Formula  Space group  Theory  Result
Sc₂Sn  P6₃/mmc  r2SCAN+SOC  unit cell volume 135.2 Å³; number of atoms in the cell 6
Zr₂ZnAl  I4/mmm  PET-OMat-S (machine-learned potential)  unit cell volume 151.9 Å³; number of atoms in the cell 8
Mg₃GeO  Imma  HSE06  unit cell volume (Z = 4) 297.1 Å³
BaCaPtO3  C2/m  vdW-DF2  unit cell volume 403.7 Å³; number of atoms in the cell 24
Sn₂SSe  Pmn2₁  vdW-DF  unit cell volume 243.5 Å³; number of formula units Z 2
In₃AlP₂Sb₂  P3m1  MS0  unit cell volume (8 atoms) 228.9 Å³
trirutile-type NiTa₂O₆  -  MS2  unit cell volume 202.3 Å³; number of formula units Z 2; volume per atom 11.24 Å³
AgZn₃  P6̄m2  r2SCAN  unit cell volume (4 atoms) 60.06 Å³
Hf₄CP₃  Pmmm  MACE-MPA-0 (machine-learned potential)  unit cell volume (Z = 1) 131.1 Å³
LaScO3  P63/mmc  PET-MAD-S 1.6 (machine-learned potential)  unit cell volume 149.8 Å³; number of atoms in the cell 10
TaHfV₂N₄  Pmm2  HSE06  unit cell volume (8 atoms) 79.20 Å³; volume per atom 9.900 Å³
Au₂SbAsTe₂  P2₁/c  r2SCAN  unit cell volume (24 atoms) 656.2 Å³
Ru₂Ir₂Cu₃Al₇  P4mm  PET-OMat-S (machine-learned potential)  unit cell volume 188.0 Å³; number of formula units Z 1; volume per atom 13.43 Å³
rock-salt PbS  -  r2SCAN  unit cell volume 213.2 Å³; number of atoms in the cell 8; volume per atom 26.65 Å³
PbInFeF₆  P3m1  HSE06  unit cell volume (Z = 1) 146.6 Å³
Na2Te  P4/nmm  SG4  unit cell volume (Z = 2) 176.3 Å³
PbZrO₃  Cmcm  PBEsol  unit cell volume 558.4 Å³; number of atoms in the cell 40; volume per atom 13.96 Å³
Ba₂Sr₇CaMg₂  I4mm  r2SCAN  unit cell volume (24 atoms) 1215 Å³
Ba₂LaTaO₆  C2/m  MACE-MPA-0+D3(BJ) (machine-learned potential)  unit cell volume (Z = 2) 326.3 Å³
NaLiZnS₂  P3m1  PET-OMat-S (machine-learned potential)  unit cell volume (5 atoms) 93.73 Å³
TiSeTe  P6₃mc  r2SCAN+rVV10  unit cell volume (6 atoms) 152.3 Å³
CdZnTe₂  P3m1  PET-OMAD-S (machine-learned potential)  unit cell volume 124.3 Å³; number of formula units Z 1
AlIn3N4  P-43m  GFN1-xTB (tight binding)  unit cell volume 127.8 Å³; number of atoms in the cell 8
RhSeF  C2/m  r2SCAN+rVV10  unit cell volume (12 atoms) 200.4 Å³; volume per atom 16.70 Å³